Simulation summary

r2SCAN meta-GGA predicts that Y5Mg4Pd [P4/mmm] has a states at the Fermi level per eV per atom of its element (Y 4d) of 1.05 and a states at the Fermi level per eV per atom of its element (Pd 4d) of 0.14. r2SCAN meta-GGA predicts that Ni12Pd2Ge7 [P-6] has a states at the Fermi level per eV per atom of its element (Ni 3d) of 0.35, a states at the Fermi level per eV per atom of its element (Pd 4d) of 0.16, a states at the Fermi level per eV per atom of its element (Ge 4s) of 0.054 and a states at the Fermi level per eV per atom of its element (Ge 4p) of 0.21. r2SCAN meta-GGA predicts that Zr7Ir2Te2 [Imm2] has a states at the Fermi level per eV per atom of its element (Zr 4d) of 1.11, a states at the Fermi level per eV per atom of its element (Ir 5d) of 0.35, a states at the Fermi level per eV per atom of its element (Te 5s) of 0.014 and a states at the Fermi level per eV per atom of its element (Te 5p) of 0.077. r2SCAN meta-GGA predicts that Sc12In3Ga [P4/mmm] has a states at the Fermi level per eV per atom of its element (Sc 3d) of 0.69, a states at the Fermi level per eV per atom of its element (In 5s) of 0.003, a states at the Fermi level per eV per atom of its element (In 5p) of 0.16, a states at the Fermi level per eV per atom of its element (Ga 4s) of 0.003 and a states at the Fermi level per eV per atom of its element (Ga 4p) of 0.16. r2SCAN meta-GGA gives YNi2Cu [R-3m] a states at the Fermi level per eV per atom of its element (Y 4d) of 0.54, a states at the Fermi level per eV per atom of its element (Ni 3d) of 0.39 and a states at the Fermi level per eV per atom of its element (Cu 3d) of 0.15. r2SCAN meta-GGA predicts that ScFeCo4 [F-43m] has a states at the Fermi level per eV per atom of its element (Sc 3d) of 0.45, a states at the Fermi level per eV per atom of its element (Fe 3d) of 0.84 and a states at the Fermi level per eV per atom of its element (Co 3d) of 0.92. r2SCAN meta-GGA gives La2Mg4IrPt [Amm2] a states at the Fermi level per eV per atom of its element (La 5d) of 0.97, a states at the Fermi level per eV per atom of its element (La 4f) of 0.13, a states at the Fermi level per eV per atom of its element (Ir 5d) of 0.37 and a states at the Fermi level per eV per atom of its element (Pt 5d) of 0.14. r2SCAN meta-GGA gives Ta14WRu [Cmmm] a states at the Fermi level per eV per atom of its element (Ta 5d) of 0.83, a states at the Fermi level per eV per atom of its element (W 5d) of 0.58 and a states at the Fermi level per eV per atom of its element (Ru 4d) of 0.36. r2SCAN meta-GGA predicts that Y4Pd3Ag [Pmm2] has a states at the Fermi level per eV per atom of its element (Y 4d) of 0.86, a states at the Fermi level per eV per atom of its element (Pd 4d) of 0.10 and a states at the Fermi level per eV per atom of its element (Ag 4d) of 0.039. r2SCAN meta-GGA predicts that Sr2ErReO6 [Fm-3m] has a states at the Fermi level per eV per atom of its element (Sr 4d) of 0.070, a states at the Fermi level per eV per atom of its element (Er 5d) of 0.040, a states at the Fermi level per eV per atom of its element (Re 5d) of 1.90 and a states at the Fermi level per eV per atom of its element (O 2p) of 0.19. r2SCAN meta-GGA predicts that Zr2TiV [Fm-3m] has a states at the Fermi level per eV per atom of its element (Zr 4d) of 0.46, a states at the Fermi level per eV per atom of its element (Ti 3d) of 0.79 and a states at the Fermi level per eV per atom of its element (V 3d) of 0.32. r2SCAN meta-GGA predicts that Pd3Pt2Au [P4/mmm] has a states at the Fermi level per eV per atom of its element (Pd 4d) of 1.29, a states at the Fermi level per eV per atom of its element (Pt 5d) of 1.60 and a states at the Fermi level per eV per atom of its element (Au 5d) of 0.22. r2SCAN meta-GGA predicts that TaMo [P4/nmm] has a states at the Fermi level per eV per atom of its element (Ta 5d) of 0.49 and a states at the Fermi level per eV per atom of its element (Mo 4d) of 0.59. r2SCAN meta-GGA gives SmAgPb [P63mc] a states at the Fermi level per eV per atom of its element (Sm 5d) of 0.26, a states at the Fermi level per eV per atom of its element (Ag 4d) of 0.021, a states at the Fermi level per eV per atom of its element (Pb 6s) of 0.003 and a states at the Fermi level per eV per atom of its element (Pb 6p) of 0.075. r2SCAN meta-GGA gives PaRh2Pt [P4/mmm] a states at the Fermi level per eV per atom of its element (Pa 6d) of 0.17, a states at the Fermi level per eV per atom of its element (Pa 5f) of 0.23, a states at the Fermi level per eV per atom of its element (Rh 4d) of 0.98 and a states at the Fermi level per eV per atom of its element (Pt 5d) of 0.64. r2SCAN meta-GGA gives Mg2CrTi3S8 [R-3m] a states at the Fermi level per eV per atom of its element (Cr 3d) of 0.27, a states at the Fermi level per eV per atom of its element (Ti 3d) of 1.86 and a states at the Fermi level per eV per atom of its element (S 3p) of 0.091. r2SCAN meta-GGA gives SrCo2Al9 [I41/amd] a states at the Fermi level per eV per atom of its element (Sr 4d) of 0.48, a states at the Fermi level per eV per atom of its element (Co 3d) of 0.81 and a states at the Fermi level per eV per atom of its element (Al 3p) of 0.25. r2SCAN meta-GGA predicts that SrCo4In6 [Fmm2] has a states at the Fermi level per eV per atom of its element (Sr 4d) of 0.18, a states at the Fermi level per eV per atom of its element (Co 3d) of 0.11, a states at the Fermi level per eV per atom of its element (In 5s) of 0.017 and a states at the Fermi level per eV per atom of its element (In 5p) of 0.13. r2SCAN meta-GGA predicts that Sc2RuGa3 [R-3m] has a states at the Fermi level per eV per atom of its element (Sc 3d) of 0.80, a states at the Fermi level per eV per atom of its element (Ru 4d) of 1.03, a states at the Fermi level per eV per atom of its element (Ga 4s) of 0.024 and a states at the Fermi level per eV per atom of its element (Ga 4p) of 0.25. r2SCAN meta-GGA predicts that Y6GaSi2 [Immm] has a states at the Fermi level per eV per atom of its element (Y 4d) of 0.80, a states at the Fermi level per eV per atom of its element (Ga 4s) of 0.019, a states at the Fermi level per eV per atom of its element (Ga 4p) of 0.15 and a states at the Fermi level per eV per atom of its element (Si 3p) of 0.14. r2SCAN meta-GGA predicts that Ba3Si2N4 [Imma] has a states at the Fermi level per eV per atom of its element (Ba 5d) of 0.57, a states at the Fermi level per eV per atom of its element (Si 3p) of 0.004 and a states at the Fermi level per eV per atom of its element (N 2p) of 0.022. r2SCAN+rVV10 predicts that Ca6Ge2NS [P21/c] has a states at the Fermi level per eV per atom of its element (Ca 3d) of 0.25, a states at the Fermi level per eV per atom of its element (Ge 4s) of 0.005, a states at the Fermi level per eV per atom of its element (Ge 4p) of 1.58, a states at the Fermi level per eV per atom of its element (N 2p) of 0.098 and a states at the Fermi level per eV per atom of its element (S 3p) of 0.082. r2SCAN+U gives Np2O2Br5 [C2/m] a states at the Fermi level per eV per atom of its element (Np 6d) of 0.023, a states at the Fermi level per eV per atom of its element (Np 5f) of 0.40, a states at the Fermi level per eV per atom of its element (O 2p) of 0.066 and a states at the Fermi level per eV per atom of its element (Br 4p) of 0.13. r2SCAN meta-GGA gives La2Pd5Al3 [Ibam] a states at the Fermi level per eV per atom of its element (La 5d) of 0.68, a states at the Fermi level per eV per atom of its element (La 4f) of 0.085, a states at the Fermi level per eV per atom of its element (Pd 4d) of 0.23 and a states at the Fermi level per eV per atom of its element (Al 3p) of 0.62.